Computed values

phase III KNO3 | r2SCAN | molar heat capacity at constant volume at 50 K: 33.5 J/(mol K) | molar heat capacity at constant volume at 100 K: 59.0 J/(mol K) | molar heat capacity at constant volume at 200 K: 74.0 J/(mol K) | molar heat capacity at constant volume at 298 K: 84.0 J/(mol K) | molar heat capacity at constant volume at 600 K: 105.0 J/(mol K) | molar heat capacity at constant volume at 1000 K: 116.0 J/(mol K); vs experiment: KNO3 (Pnma): heat capacity 96.3 J/(mol K) (298 K)
Cd3BeS4 (P-43m) | r2SCAN | molar heat capacity at constant volume at 50 K: 55.2 J/(mol K) | molar heat capacity at constant volume at 100 K: 102.4 J/(mol K) | molar heat capacity at constant volume at 200 K: 157.6 J/(mol K) | molar heat capacity at constant volume at 298 K: 177.6 J/(mol K) | molar heat capacity at constant volume at 600 K: 193.6 J/(mol K) | molar heat capacity at constant volume at 1000 K: 197.6 J/(mol K)
PrNbO4 (C2/c) | r2SCAN | molar heat capacity at constant volume at 50 K: 19.8 J/(mol K) | molar heat capacity at constant volume at 100 K: 52.2 J/(mol K) | molar heat capacity at constant volume at 200 K: 93.6 J/(mol K) | molar heat capacity at constant volume at 298 K: 115.2 J/(mol K) | molar heat capacity at constant volume at 600 K: 138.6 J/(mol K) | molar heat capacity at constant volume at 1000 K: 145.2 J/(mol K)
Cu6GeMoS8 (P63mc) | r2SCAN | molar heat capacity at constant volume at 50 K: 93 J/(mol K) | molar heat capacity at constant volume at 100 K: 205 J/(mol K) | molar heat capacity at constant volume at 200 K: 318 J/(mol K) | molar heat capacity at constant volume at 298 K: 358 J/(mol K) | molar heat capacity at constant volume at 600 K: 389 J/(mol K) | molar heat capacity at constant volume at 1000 K: 395 J/(mol K)
BaHf4(PO4)6 (R-3) | r2SCAN | molar heat capacity at constant volume at 50 K: 112 J/(mol K) | molar heat capacity at constant volume at 100 K: 259 J/(mol K) | molar heat capacity at constant volume at 200 K: 455 J/(mol K) | molar heat capacity at constant volume at 298 K: 574 J/(mol K) | molar heat capacity at constant volume at 600 K: 752 J/(mol K) | molar heat capacity at constant volume at 1000 K: 822 J/(mol K)
Al2S3 (R-3c) | r2SCAN | molar heat capacity at constant volume at 50 K: 10.0 J/(mol K) | molar heat capacity at constant volume at 100 K: 43.5 J/(mol K) | molar heat capacity at constant volume at 200 K: 89.5 J/(mol K) | molar heat capacity at constant volume at 298 K: 106.5 J/(mol K) | molar heat capacity at constant volume at 600 K: 119.5 J/(mol K) | molar heat capacity at constant volume at 1000 K: 123.0 J/(mol K); vs experiment: Al2S3 (P61): heat capacity 105.1 J/(mol K) (single crystal, 298 K)
Ca3Co(CN)3 (P6_3/m) | r2SCAN | molar heat capacity at constant volume at 50 K: 35 J/(mol K) | molar heat capacity at constant volume at 100 K: 89 J/(mol K) | molar heat capacity at constant volume at 200 K: 149 J/(mol K) | molar heat capacity at constant volume at 298 K: 180 J/(mol K) | molar heat capacity at constant volume at 600 K: 218 J/(mol K) | molar heat capacity at constant volume at 1000 K: 235 J/(mol K)
Y6IrO12 (R-3) | r2SCAN | molar heat capacity at constant volume at 50 K: 51 J/(mol K) | molar heat capacity at constant volume at 100 K: 152 J/(mol K) | molar heat capacity at constant volume at 200 K: 300 J/(mol K) | molar heat capacity at constant volume at 298 K: 374 J/(mol K) | molar heat capacity at constant volume at 600 K: 445 J/(mol K) | molar heat capacity at constant volume at 1000 K: 464 J/(mol K)
CuPS3 (P4_2/mnm) | r2SCAN | molar heat capacity at constant volume at 50 K: 29.0 J/(mol K) | molar heat capacity at constant volume at 100 K: 59.0 J/(mol K) | molar heat capacity at constant volume at 200 K: 92.5 J/(mol K) | molar heat capacity at constant volume at 298 K: 107.0 J/(mol K) | molar heat capacity at constant volume at 600 K: 119.5 J/(mol K) | molar heat capacity at constant volume at 1000 K: 123.0 J/(mol K)
Y3VO6 (R-3) | r²SCAN+U | molar heat capacity at constant volume at 50 K: 22 J/(mol K) | molar heat capacity at constant volume at 100 K: 76 J/(mol K) | molar heat capacity at constant volume at 200 K: 159 J/(mol K) | molar heat capacity at constant volume at 298 K: 199 J/(mol K) | molar heat capacity at constant volume at 600 K: 235 J/(mol K) | molar heat capacity at constant volume at 1000 K: 244 J/(mol K)
Na3PaSn2S6 (C2/m) | r2SCAN | molar heat capacity at constant volume at 50 K: 104 J/(mol K) | molar heat capacity at constant volume at 100 K: 203 J/(mol K) | molar heat capacity at constant volume at 200 K: 268 J/(mol K) | molar heat capacity at constant volume at 298 K: 284 J/(mol K) | molar heat capacity at constant volume at 600 K: 295 J/(mol K) | molar heat capacity at constant volume at 1000 K: 298 J/(mol K)
Zn3BeSe4 (P-43m) | r2SCAN | molar heat capacity at constant volume at 50 K: 56.0 J/(mol K) | molar heat capacity at constant volume at 100 K: 117.6 J/(mol K) | molar heat capacity at constant volume at 200 K: 166.4 J/(mol K) | molar heat capacity at constant volume at 298 K: 182.4 J/(mol K) | molar heat capacity at constant volume at 600 K: 195.2 J/(mol K) | molar heat capacity at constant volume at 1000 K: 197.6 J/(mol K)
Ca3GaN3 (Cmcm) | r2SCAN | molar heat capacity at constant volume at 50 K: 19.6 J/(mol K) | molar heat capacity at constant volume at 100 K: 65.1 J/(mol K) | molar heat capacity at constant volume at 200 K: 119.7 J/(mol K) | molar heat capacity at constant volume at 298 K: 143.5 J/(mol K) | molar heat capacity at constant volume at 600 K: 165.2 J/(mol K) | molar heat capacity at constant volume at 1000 K: 171.5 J/(mol K)
Cs4Bi2CdCl12 (R-3m) | r²SCAN+rVV10 | molar heat capacity at constant volume at 50 K: 270 J/(mol K) | molar heat capacity at constant volume at 100 K: 378 J/(mol K) | molar heat capacity at constant volume at 200 K: 443 J/(mol K) | molar heat capacity at constant volume at 298 K: 458 J/(mol K) | molar heat capacity at constant volume at 600 K: 469 J/(mol K) | molar heat capacity at constant volume at 1000 K: 473 J/(mol K)
MnP-type ZrTe | r2SCAN | molar heat capacity at constant volume at 50 K: 17.2 J/(mol K) | molar heat capacity at constant volume at 100 K: 35.6 J/(mol K) | molar heat capacity at constant volume at 200 K: 45.6 J/(mol K) | molar heat capacity at constant volume at 298 K: 47.8 J/(mol K) | molar heat capacity at constant volume at 600 K: 49.4 J/(mol K) | molar heat capacity at constant volume at 1000 K: 49.8 J/(mol K)
α-P3N5 (C2/c) | r2SCAN | molar heat capacity at constant volume at 50 K: 9.6 J/(mol K) | molar heat capacity at constant volume at 100 K: 32.0 J/(mol K) | molar heat capacity at constant volume at 200 K: 75.2 J/(mol K) | molar heat capacity at constant volume at 298 K: 107.2 J/(mol K) | molar heat capacity at constant volume at 600 K: 159.2 J/(mol K) | molar heat capacity at constant volume at 1000 K: 182.4 J/(mol K); vs experiment: P3N5 (phase not stated): heat capacity 36 cal/(mol K) (298 K)
PtCu7 (Fm-3m) | r2SCAN | molar heat capacity at constant volume at 50 K: 52.8 J/(mol K) | molar heat capacity at constant volume at 100 K: 128.0 J/(mol K) | molar heat capacity at constant volume at 200 K: 176.8 J/(mol K) | molar heat capacity at constant volume at 298 K: 188.8 J/(mol K) | molar heat capacity at constant volume at 600 K: 196.8 J/(mol K) | molar heat capacity at constant volume at 1000 K: 198.4 J/(mol K)
SrAgO2 (C2/m) | r2SCAN | molar heat capacity at constant volume at 50 K: 23.2 J/(mol K) | molar heat capacity at constant volume at 100 K: 46.4 J/(mol K) | molar heat capacity at constant volume at 200 K: 74.4 J/(mol K) | molar heat capacity at constant volume at 298 K: 86.0 J/(mol K) | molar heat capacity at constant volume at 600 K: 96.0 J/(mol K) | molar heat capacity at constant volume at 1000 K: 98.4 J/(mol K)
Mg4IrPdSi2 (P-6m2) | r2SCAN | molar heat capacity at constant volume at 50 K: 34.4 J/(mol K) | molar heat capacity at constant volume at 100 K: 96.0 J/(mol K) | molar heat capacity at constant volume at 200 K: 158.4 J/(mol K) | molar heat capacity at constant volume at 298 K: 178.4 J/(mol K) | molar heat capacity at constant volume at 600 K: 194.4 J/(mol K) | molar heat capacity at constant volume at 1000 K: 197.6 J/(mol K)
LaO(NO3) (Pcca) | r²SCAN+rVV10 | molar heat capacity at constant volume at 50 K: 24.0 J/(mol K) | molar heat capacity at constant volume at 100 K: 54.6 J/(mol K) | molar heat capacity at constant volume at 200 K: 84.6 J/(mol K) | molar heat capacity at constant volume at 298 K: 102.0 J/(mol K) | molar heat capacity at constant volume at 600 K: 128.4 J/(mol K) | molar heat capacity at constant volume at 1000 K: 140.4 J/(mol K)
Rb3KTl4Cl8 (R-3m) | r²SCAN+rVV10 | molar heat capacity at constant volume at 50 K: 242 J/(mol K) | molar heat capacity at constant volume at 100 K: 342 J/(mol K) | molar heat capacity at constant volume at 200 K: 384 J/(mol K) | molar heat capacity at constant volume at 298 K: 392 J/(mol K) | molar heat capacity at constant volume at 600 K: 397 J/(mol K) | molar heat capacity at constant volume at 1000 K: 398 J/(mol K)
SrGd2O4 (Fd-3m) | r2SCAN | molar heat capacity at constant volume at 50 K: 30.8 J/(mol K) | molar heat capacity at constant volume at 100 K: 72.8 J/(mol K) | molar heat capacity at constant volume at 200 K: 126.0 J/(mol K) | molar heat capacity at constant volume at 298 K: 148.4 J/(mol K) | molar heat capacity at constant volume at 600 K: 167.3 J/(mol K) | molar heat capacity at constant volume at 1000 K: 172.2 J/(mol K)
CoB2O4 (C2/c) | r²SCAN+U | molar heat capacity at constant volume at 50 K: 6.3 J/(mol K) | molar heat capacity at constant volume at 100 K: 25.2 J/(mol K) | molar heat capacity at constant volume at 200 K: 63.7 J/(mol K) | molar heat capacity at constant volume at 298 K: 95.2 J/(mol K) | molar heat capacity at constant volume at 600 K: 143.5 J/(mol K) | molar heat capacity at constant volume at 1000 K: 161.7 J/(mol K)
Sr3FeRhO6 (R-3c) | r²SCAN+U | molar heat capacity at constant volume at 50 K: 35 J/(mol K) | molar heat capacity at constant volume at 100 K: 103 J/(mol K) | molar heat capacity at constant volume at 200 K: 188 J/(mol K) | molar heat capacity at constant volume at 298 K: 226 J/(mol K) | molar heat capacity at constant volume at 600 K: 260 J/(mol K) | molar heat capacity at constant volume at 1000 K: 270 J/(mol K)
ZnSn2F6 (P2_1/c) | r2SCAN | molar heat capacity at constant volume at 50 K: 64.8 J/(mol K) | molar heat capacity at constant volume at 100 K: 117.0 J/(mol K) | molar heat capacity at constant volume at 200 K: 176.4 J/(mol K) | molar heat capacity at constant volume at 298 K: 198.9 J/(mol K) | molar heat capacity at constant volume at 600 K: 217.8 J/(mol K) | molar heat capacity at constant volume at 1000 K: 222.3 J/(mol K)
BaLa2PtO5 (P4/mbm) | r2SCAN | molar heat capacity at constant volume at 50 K: 54.0 J/(mol K) | molar heat capacity at constant volume at 100 K: 110.7 J/(mol K) | molar heat capacity at constant volume at 200 K: 167.4 J/(mol K) | molar heat capacity at constant volume at 298 K: 191.7 J/(mol K) | molar heat capacity at constant volume at 600 K: 215.1 J/(mol K) | molar heat capacity at constant volume at 1000 K: 220.5 J/(mol K)
NaSr3Gd(PO4)3F (P-3) | r2SCAN | molar heat capacity at constant volume at 50 K: 76 J/(mol K) | molar heat capacity at constant volume at 100 K: 189 J/(mol K) | molar heat capacity at constant volume at 200 K: 309 J/(mol K) | molar heat capacity at constant volume at 298 K: 374 J/(mol K) | molar heat capacity at constant volume at 600 K: 466 J/(mol K) | molar heat capacity at constant volume at 1000 K: 500 J/(mol K)
LiTmSiO4 (Pnma) | r2SCAN | molar heat capacity at constant volume at 50 K: 18.9 J/(mol K) | molar heat capacity at constant volume at 100 K: 51.1 J/(mol K) | molar heat capacity at constant volume at 200 K: 97.3 J/(mol K) | molar heat capacity at constant volume at 298 K: 123.9 J/(mol K) | molar heat capacity at constant volume at 600 K: 156.8 J/(mol K) | molar heat capacity at constant volume at 1000 K: 167.3 J/(mol K)
Bi2CuF12 (P-1) | r²SCAN+rVV10 | molar heat capacity at constant volume at 50 K: 81 J/(mol K) | molar heat capacity at constant volume at 100 K: 174 J/(mol K) | molar heat capacity at constant volume at 200 K: 272 J/(mol K) | molar heat capacity at constant volume at 298 K: 316 J/(mol K) | molar heat capacity at constant volume at 600 K: 357 J/(mol K) | molar heat capacity at constant volume at 1000 K: 368 J/(mol K)
ZnAl2Se2S2 (C2) | r2SCAN | molar heat capacity at constant volume at 50 K: 39.9 J/(mol K) | molar heat capacity at constant volume at 100 K: 86.1 J/(mol K) | molar heat capacity at constant volume at 200 K: 135.1 J/(mol K) | molar heat capacity at constant volume at 298 K: 154.0 J/(mol K) | molar heat capacity at constant volume at 600 K: 168.7 J/(mol K) | molar heat capacity at constant volume at 1000 K: 172.2 J/(mol K)
Ba3MnNb2O9 (P-3m1) | r²SCAN+U | molar heat capacity at constant volume at 50 K: 68 J/(mol K) | molar heat capacity at constant volume at 100 K: 160 J/(mol K) | molar heat capacity at constant volume at 200 K: 262 J/(mol K) | molar heat capacity at constant volume at 298 K: 309 J/(mol K) | molar heat capacity at constant volume at 600 K: 354 J/(mol K) | molar heat capacity at constant volume at 1000 K: 366 J/(mol K)
Rb2PdI2Br4 (I4/mmm) | r²SCAN+rVV10 | molar heat capacity at constant volume at 50 K: 143.1 J/(mol K) | molar heat capacity at constant volume at 100 K: 189.9 J/(mol K) | molar heat capacity at constant volume at 200 K: 213.3 J/(mol K) | molar heat capacity at constant volume at 298 K: 219.6 J/(mol K) | molar heat capacity at constant volume at 600 K: 223.2 J/(mol K) | molar heat capacity at constant volume at 1000 K: 224.1 J/(mol K)